{"formula": "Np2O7Sr2", "sg": "P21/m", "xc": "r2SCAN", "first moment of the normalized strontium partial phonon density of states [cm⁻¹]": 139, "first moment of the normalized neptunium partial phonon density of states [cm⁻¹]": 147, "first moment of the normalized oxygen partial phonon density of states [cm⁻¹]": 369}
{"formula": "B2Ca2O5", "sg": "P21/c", "xc": "r2SCAN", "first moment of the normalized calcium partial phonon density of states [cm⁻¹]": 227, "first moment of the normalized boron partial phonon density of states [cm⁻¹]": 903, "first moment of the normalized oxygen partial phonon density of states [cm⁻¹]": 491}